Simulation summary

## SrAl₂Te₄ (P4/nbm), ε_biax = -2% in the (110) plane
GGA-PBEsol results
lowest optical phonon at the zone centre (negative if imaginary): 38.12 cm⁻¹

## rocksalt ScN (Fm-3m)
GGA-PBEsol results
density of states within about 0.2 eV of the Fermi level: 0.031 states/eV per atom